Simulation summary

compound; space group; method; result
Sr2AuSb; Fm-3m; r²SCAN+rVV10; "Cv (T = 50 K) 63.2 J/(mol K); Cv (T = 100 K) 87.2 J/(mol K); Cv (T = 200 K) 96.4 J/(mol K); Cv (T = 298 K) 98.0 J/(mol K); Cv (T = 600 K) 99.2 J/(mol K); Cv (T = 1000 K) 99.6 J/(mol K)"
VIr; Pm-3m; PBEsol+DMFT; γ 22.54 mJ/(mol K²)